Computed values

tetragonal Rh-Pd-In compound RhPd3In4 (space group P4/mmm, no. 123) by r²SCAN → Rh 4d electron count per atom (filled states) 8.5, mean energy of the filled rhodium 4d states measured from the Fermi level -2.49 eV, Pd 4d electron count per atom (filled states) 9.4, mean energy of the filled palladium 4d states measured from the Fermi level -3.38 eV, In 5s electron count per atom (filled states) 1.0, mean energy of the filled indium 5s states measured from the Fermi level -6.92 eV